DFT results

## Ca₂InBi₂ [No. 194]
r²SCAN+rVV10 results
volume: 31 Å³/atom

## NiMnFeTe₃ [No. 11]
r²SCAN+rVV10 results
volume: 23 Å³/atom

## KV₂Br₆ [No. 162], ↑↓↑↓ spin stacking of (112̄0) planes
r²SCAN results
volume: 32 Å³/atom

## TlCuAsO₄ [No. 15]
r²SCAN results
volume: 16 Å³/atom